{"formula": "Sr2ZnSbO6", "sg": "R-3, rhombohedral", "xc": "DFT-r2SCAN", "ρλ figure of merit along the worst transport axis [×10⁻¹⁶ Ω m²]": 28.2, "current spin polarization [%]": -99}
{"formula": "MnCo", "sg": "R-3m, rhombohedral", "xc": "DFT-r2SCAN", "ρλ figure of merit along the worst transport axis [×10⁻¹⁶ Ω m²]": 42.9}
{"formula": "Ti2VNi9", "sg": "P4/mmm, tetragonal", "xc": "DFT-r2SCAN", "ρλ figure of merit along the worst transport axis [×10⁻¹⁶ Ω m²]": 43.7, "current spin polarization [%]": 2}
{"formula": "V2PdPt", "sg": "Cmmm", "xc": "DFT-r2SCAN", "ρλ figure of merit along the worst transport axis [×10⁻¹⁶ Ω m²]": 12.8}